First-principles data

## monoclinic CuFe₁₁O₁₇ (copper iron oxide) (Cm, No. 8)
PBE+U results
unit cell volume (Z = 2): 763.9 Å³
volume per atom: 13.17 Å³

## tetragonal cuprous ferrite (CuFeO₂) (P4₁, No. 76)
r2SCAN meta-GGA results
volume of the conventional unit cell (Z = 4): 222.9 Å³
volume per atom: 13.93 Å³

## trigonal Ge₂Sn (P3̄m1, No. 164)
DFT-LDA results
unit cell volume (Z = 2): 158.4 Å³
volume per atom: 26.40 Å³

## PrFeNi4 (P-6m2)
CHGNet 0.3.0 (machine-learned potential) results
volume of the unit cell (Z = 1): 86.60 Å³
volume per atom: 14.43 Å³

## K2Hf2O5 (C2/m)
SCAN+rVV10 results
unit cell volume (Z = 2): 315.1 Å³

## ScBN2 (Cm)
rev-vdW-DF2 results
cell volume (Z = 6): 229.6 Å³
volume per atom: 9.566 Å³

## Fe4Rh2Pd5 (C2/m)
r2SCAN meta-GGA results
volume of the conventional unit cell (22 atoms): 307.6 Å³

## triclinic C₈H₈N₂O₄S₂ (P1̄, No. 2)
r2SCAN+rVV10 results
volume of the unit cell: 506.4 Å³
number of formula units Z: 2

## tetragonal intermetallic TaNbCu₃Al₃ (P4mm, No. 99)
mBEEF results
unit cell volume (Z = 1): 115.4 Å³

## cubic indium (In) (P4₁32, No. 213)
SevenNet-l3i5 (machine-learned potential) results
unit cell volume (20 atoms): 563.6 Å³

## orthorhombic LaGe₅ (lanthanum germanide) (Immm, No. 71)
r2SCAN meta-GGA results
unit cell volume (Z = 2): 254.4 Å³

## tetragonal copper aluminum diselenide (CuAlSe₂) (P4₂/m, No. 84)
PET-OMAD-S (machine-learned potential) results
unit-cell volume: 196.6 Å³
number of atoms in the cell: 8

## cubic K₂LiTlCl₆ (potassium lithium thallium chloride) (Fm3̄m, No. 225)
r2SCAN meta-GGA results
unit cell volume: 1065 Å³
number of atoms in the cell: 40

## 4Hb-tantalum disulfide (P6₃/mmc, No. 194)
rVV10 results
unit-cell volume (12 atoms): 237.0 Å³

## tetragonal intermetallic Ti₂WCr₃ (P4/mmm, No. 123)
r2SCAN meta-GGA results
volume of the unit cell (Z = 1): 85.65 Å³
volume per atom: 14.27 Å³

## hexagonal ZnGa₂PbO₆ (zinc gallium lead oxide) (P6̄m2, No. 187)
SevenNet-l3i5 (machine-learned potential) results
volume of the conventional unit cell: 123.6 Å³
number of atoms in the cell: 10